Computed values

Task: estimate the r2SCAN with HSE06 band edges result for interstitial Pd in HfO2 [Pca21] (remark: further charges may be stable).
Answer: trap level Et − Ev (2-/0) 4.74 eV, trap depth Ec − Et (2-/0) 1.34 eV, trap level Et − Ev (3-/2-) 5.22 eV, trap depth Ec − Et (3-/2-) 0.86 eV, trap level Et − Ev (4-/3-) 5.75 eV and trap depth Ec − Et (4-/3-) 0.33 eV

Q: What does r2SCAN with HSE06 band edges give for a S_i center in monoclinic Cu2GeS3 (in the growth that favours it most) (remark: further charges may be stable)?
A: The formation energy (charge 0, Fermi level at VBM) is 2.64 eV and the formation energy (charge -2, Fermi level at VBM) is 5.26 eV.

Q: What does DFT-HSE06 give for RbCaBiI6 [P312, no. 149]?
A: The calculated minimum direct band gap is 3.59 eV, the calculated band gap in the presence of spin-orbit coupling is 2.43 eV and the calculated lowest direct energy gap with spin–orbit effects is 2.45 eV.

Task: estimate the r2SCAN+rVV10 result for Mg3NiSb [P21/m, no. 11].
Answer: magnetic moment 0.00 μB/atom

Task: estimate the DFT-PBEsol result for Ti4NiCu3 [P4mm, no. 99] (remark: without LO-TO splitting).
Answer: highest-frequency Γ mode without LO–TO splitting 312 1/cm

Q: What does DFT-r2SCAN give for Ba2H2O2ClBr [P3m1, no. 156]?
A: The calculated Eg is 5.12 eV.

Q: What does DFT-r2SCAN give for Sc5Au4Ga [P4/mmm]?
A: The elastic stiffness constant C11 is 143 GPa, the elastic stiffness constant C12 is 88.4 GPa, the elastic stiffness constant C13 is 95.3 GPa, the elastic stiffness constant C33 is 136 GPa, the elastic stiffness constant C44 is 56.1 GPa and the elastic stiffness constant C66 is 56.9 GPa.

Task: estimate the r2SCAN+rVV10 result for YAsTe [Pnma, no. 62] (at 600 K).
Answer: median mean free path of heat-carrying phonons 14 nm, median group velocity vg of the heat carriers 2.3 km/s and median relaxation time of heat-carrying phonons 5.5 ps

Q: What does DFT-r2SCAN give for substitutional Sn on the Si site at the type-B CoSi2/Si(111) interface (1.95×10¹⁴ per cm²) (remark: the contact is strongly strained; an idealized interface; this method failed its lab check)?
A: The energy with respect to the main interfacial site when replacing Si in the silicon interior is 0.31 eV, the energy at the substitutional site in the sixth Si atomic layer relative to the main interface site is 0.31 eV, the energy for Si-site substitution in the third atomic layer of Si with respect to the main interfacial site is 0.32 eV, the site energy when replacing a host atom in the second silicon atomic layer, with the main interface site taken as zero is 0.05 eV, the energy with respect to the main interfacial site when replacing Si in the first atomic layer of silicon is 0.00 eV and the relative energy E_rel at the silicon site in the 1st atomic plane of CoSi2 (main interface site taken as zero) is 0.74 eV.

Task: estimate the DFT-r2SCAN result for a (10-10) slab of Au2Cu3In [P-62m, no. 189] (8.5 Å film).
Answer: DOS near EF (about ±0.2 eV) 0.326 states/eV per atom

Q: What does DFT-r2SCAN give for SrMgZn4 [F-43m, no. 216] (remark: elastically unstable)?
A: The calculated density is 5.35 g cm⁻³.

Task: estimate the r2SCAN+rVV10 result for Ba6Au2NS [P21/c, no. 14].
Answer: cell volume per atom 34.8 Å³ per atom

Q: What does DFT-r2SCAN give for Ti3Mn2Pt [P4/mmm]?
A: The plasma frequency along the a axis is 3.6 eV and the ωp (E ∥ c) is 2.7 eV.

Q: What does DFT-HSE06 give for a V_Ge center in Y3CuGeS7 [P63, no. 173] (remark: further charges may be stable)?
A: The trap level Et − Ev (2-/0) is 1.27 eV and the trap depth Ec − Et (2-/0) is 1.59 eV.

Task: estimate the r2SCAN+rVV10 result for SnClF [Pnma, no. 62].
Answer: G 11.7 GPa, tensile modulus 29.5 GPa, negative ratio of transverse to axial strain 0.26, calculated density 4.35 g cm⁻³, bulk modulus B 18.9 GPa and universal anisotropy index A^U 1.8

Task: estimate the DFT-r2SCAN result for Cu2ZrSe2S [C2/m, no. 12].
Answer: band gap pressure coefficient -52.8 meV/GPa, calculated change in band gap per unit volumetric strain 2.40 eV, calculated direct-gap volume deformation potential aV 0.79 eV and bulk modulus B 45.4 GPa